When La4ZnGe3 (Pmm2) is calculated with DFT (r2SCAN), the ω_p is 2.06 eV, the Fermi-surface rms average of v_F is 3.08 ×10⁵ m/s, the ρ_0λ product is 38.8 ×10⁻¹⁶ Ω m², the min. plasma freq. is 1.23 eV, the maximum Drude plasma frequency is 3.02 eV and the ρλ product along the best axis is 18.8 ×10⁻¹⁶ Ω m². When Y6PtO12 (R-3) is calculated with DFT (r2SCAN), the ω_p is 0.38 eV, the Fermi-surface rms average of v_F is 0.72 ×10⁵ m/s, the ρ_0λ product is 263 ×10⁻¹⁶ Ω m², the min. plasma freq. is 0.36 eV, the maximum Drude plasma frequency is 0.43 eV and the ρλ product along the best axis is 232 ×10⁻¹⁶ Ω m². We ran DFT (r2SCAN) on Ta2Cr3Ge (R-3m) and found that its ω_p is 3.00 eV, its Fermi-surface rms average of v_F is 4.17 ×10⁵ m/s, its ρ_0λ product is 23.8 ×10⁻¹⁶ Ω m², its min. plasma freq. is 2.92 eV, its maximum Drude plasma frequency is 3.16 eV and its ρλ product along the best axis is 21.4 ×10⁻¹⁶ Ω m². We ran DFT (r2SCAN) on LaRuIrB2 (I-4m2) and found that its ω_p is 2.90 eV, its Fermi-surface rms average of v_F is 5.00 ×10⁵ m/s, its ρ_0λ product is 31.0 ×10⁻¹⁶ Ω m², its min. plasma freq. is 2.70 eV, its maximum Drude plasma frequency is 3.00 eV and its ρλ product along the best axis is 29.4 ×10⁻¹⁶ Ω m².